DFT results

At the r²SCAN level, tetragonal CeCuOSe (No. 129) shows a net moment per formula unit of 1.0 μB.

At the PBE+U level, orthorhombic Y2FeSbO7 (No. 74) shows a total magnetic moment of 0.00 μB/formula unit.

At the revPBE level, C15 NbCr2 (Fd-3m) shows a magnetic moment of 0.00 μB/formula unit.

At the r²SCAN level, tetragonal Li2InAlS4 (No. 82) shows a magnetic moment of 0.00 μB/formula unit.

At the DFT-LDA level, rhombohedral manganese disulfide (MnS2) (No. 166) (remark: other calculations of this phase find no net moment) shows a total magnetic moment per formula unit of 2.73 μB.

At the PBEsol+SOC level, orthorhombic Y2Mn2FeCoGe4 (No. 21) (remark: doubtful: the result may owe much to the strain of another method's geometry; another spin order may be lower) shows a total magnetic moment of 6.45 μB/formula unit.

At the r²SCAN level, cubic SrOs4As12 (No. 204) shows a total spin moment of 0.00 μB/formula unit.

At the r²SCAN level, trigonal TiW18O38 (No. 143) shows a net moment per formula unit of 0.00 μB.

At the r²SCAN level, tetragonal MgMnN2 (No. 122) shows a total magnetic moment of 0.00 μB per formula unit.

According to r²SCAN, orthorhombic La2ZrS5 (No. 55) has a net magnetic moment of 0.00 μB per formula unit.

According to r²SCAN, orthorhombic TlPb2IrO8 (No. 65) has a total magnetic moment per formula unit of 0.00 μB.

According to r²SCAN, tetragonal K2Al4SnTe8 (No. 75) has a total spin moment of 0.00 μB per formula unit.